DFT results

## Ba₅Ir₂O₉ in P321, No. 150
r2SCAN results
unit cell volume: 796.3 Å³
number of atoms in the cell: 48

## LuSi in Cmcm, No. 63
PBEsol results
unit cell volume: 154.9 Å³
number of atoms in the cell: 8